DFT results

formula & space group & system & theory & result \\
\hline
AgCr2S4 & R3m & - & r²SCAN & calculated density 4.45 g cm⁻³; energy above the convex hull of competing phases 72 meV/atom; crystal binding energy relative to isolated atoms 3.82 eV per atom; electronic density of states at the Fermi level N(E_F) 0.44 per eV per atom \\
Ba2CuReO6 & C2/c & no spin & r²SCAN & calculated density 7.51 g cm⁻³; crystal binding energy relative to isolated atoms 5.50 eV per atom \\